Simulation summary

[DFT (r2SCAN)] SrIrAuGa2 (P4/nmm): energy above hull = 41 meV/atom, cohesive energy = 4.23 eV/atom, states at Fermi level = 0.47 per eV per atom, unenhanced Sommerfeld coefficient = 5.55 mJ/(mol K²), density = 10.11 g/cm³, formation energy with spin-orbit coupling = -0.617 eV/atom
[r²SCAN+rVV10, harmonic, at constant volume] ZrOTe (P4/nmm): harmonic heat capacity at 298 K by r2SCAN = 64.8 J/(mol K)